First-principles data

When CaAu6Zn3 [P1] is calculated with DFT (r2SCAN), the unscreened free-electron (Drude) plasma energy is 4.63 eV, the lowest principal unscreened plasma frequency is 4.48 eV, the LSPR quality factor −ε′/ε″ (λ = 633 nm) is 1.5, the fraction of incident sunlight absorbed by an opaque specimen is 25 %, the visible light transmittance of a 10 nm film is 39 % and the spectral extent of optical hyperbolicity is 0.00 eV.